| Crystal | Case | Theory | Remark | Mean electron velocity over the first 50 nm of travel (E = 100 kV/cm) [10⁷ cm/s] | Monte Carlo electron mobility along the field [cm² V⁻¹ s⁻¹] |
|---|---|---|---|---|---|
| chalcopyrite magnesium germanium arsenide | bands: hse06, direction: fastest, kelvin: 300, field: 100, length: 50, height: 0.5 | ensemble Monte Carlo (on r2SCAN's valleys corrected by HSE06, with an input set by hand) | with an input chosen by hand | 3.87 | 3300 |